Calculated properties

According to r2SCAN, TiVGeC (P-6m2) has a magnitude of CQ(V) of 0.254 MHz, a highest NQR transition frequency for V of 0.054 MHz and a principal component of the electric field gradient at the carbon site of 0.02 ×10²¹ V/m².

According to r2SCAN, ZrTi2Co (P4/mmm) has a magnitude of CQ(Ti) of 9.83 MHz, a highest NQR transition frequency for Ti of 2.11 MHz, a principal component of the electric field gradient at the cobalt site of -1.77 ×10²¹ V/m², a Co-site field-gradient asymmetry parameter of 0.00, a magnitude of CQ(Co) of 18.0 MHz and a highest NQR transition frequency for Co of 3.85 MHz.

According to r2SCAN, Sr2IrCuN (P4/mmm, No. 123) has a magnitude of CQ(Cu) of 4.70 MHz, a highest NQR transition frequency for Cu of 2.35 MHz, a principal component of the electric field gradient at the nitrogen site of -3.99 ×10²¹ V/m², a N-site field-gradient asymmetry parameter of 0.00, a magnitude of CQ(N) of 1.97 MHz and a highest NQR transition frequency for N of 1.48 MHz.

At the r2SCAN level, Sc2Co2Zn15 (R-3m) shows a magnitude of CQ(Co) of 12.9 MHz and a highest NQR transition frequency for Co of 2.73 MHz.

At the r2SCAN level, GaAl (C2/m, No. 12) shows a magnitude of CQ(Al) of 2.29 MHz and a highest NQR transition frequency for Al of 0.666 MHz.

According to r2SCAN+U, MnZr2TaO8 (C2/m, No. 12) has a magnitude of CQ(Zr) of 21.7 MHz, a highest NQR transition frequency for Zr of 5.79 MHz, a principal component of the electric field gradient at the tantalum site of 27.5 ×10²¹ V/m², a Ta-site field-gradient asymmetry parameter of 0.98, a magnitude of CQ(Ta) of 2109 MHz and a highest NQR transition frequency for Ta of 406 MHz.

According to r2SCAN, BaMg2IrAl (P4/mmm, No. 123) has a magnitude of CQ(Mg) of 23.6 MHz, a highest NQR transition frequency for Mg of 7.02 MHz, a principal component of the electric field gradient at the aluminum site of -7.19 ×10²¹ V/m², an Al-site field-gradient asymmetry parameter of 0.00, a magnitude of CQ(Al) of 25.5 MHz and a highest NQR transition frequency for Al of 7.64 MHz.

At the r2SCAN level, CaCePt2As2 (P-3m1, No. 164) shows a magnitude of CQ(As) of 88.5 MHz and a highest NQR transition frequency for As of 44.2 MHz.

At the r2SCAN+rVV10 level, Cs2IBr7 (I4/mmm, No. 139) shows a magnitude of CQ(I) of 2284 MHz and a highest NQR transition frequency for I of 685 MHz.

According to r2SCAN, Rb2Zn(H2P2O7)2·2H2O (P-1, No. 2) has a magnitude of CQ(Zn) of 1.82 MHz and a highest NQR transition frequency for Zn of 0.486 MHz.

According to r2SCAN, austinite calcium zinc arsenate hydroxide has a magnitude of CQ(Zn) of 28.0 MHz, a highest NQR transition frequency for Zn of 8.34 MHz, a principal component of the electric field gradient at the hydrogen site of 3.44 ×10²¹ V/m², a H-site field-gradient asymmetry parameter of 0.02, a magnitude of CQ(H) of 0.238 MHz and a highest NQR transition frequency for H of 0.179 MHz.

According to r2SCAN+rVV10, C16H16NO2Ru (P-1) has a magnitude of CQ(Ru) of 121 MHz and a highest NQR transition frequency for Ru of 33.3 MHz.

According to r2SCAN, Cs2CaP2O6 (R-3m, No. 166) has a magnitude of CQ(Ca) of 1.93 MHz, a highest NQR transition frequency for Ca of 0.413 MHz, a principal component of the electric field gradient at the phosphorus site of -0.61 ×10²¹ V/m², a P-site field-gradient asymmetry parameter of 0.00, a principal component of the electric field gradient at the oxygen site of 8.15 ×10²¹ V/m² and an O-site field-gradient asymmetry parameter of 0.26.

According to r2SCAN, Au2GeSb (Pmmn, No. 59) has a magnitude of CQ(Sb) of 45.7 MHz and a highest NQR transition frequency for Sb of 13.3 MHz.

At the r2SCAN level, Sr2Rh4InSb3 (P-4m2, No. 115) shows a magnitude of CQ(In) of 56.3 MHz and a highest NQR transition frequency for In of 9.38 MHz.

At the r2SCAN level, TiMoGaC (P6_3mc, No. 186) shows a magnitude of CQ(Mo) of 0.332 MHz, a highest NQR transition frequency for Mo of 0.100 MHz, a principal component of the electric field gradient at the gallium site of -14.1 ×10²¹ V/m², a Ga-site field-gradient asymmetry parameter of 0.00, a magnitude of CQ(Ga) of 58.5 MHz and a highest NQR transition frequency for Ga of 29.2 MHz.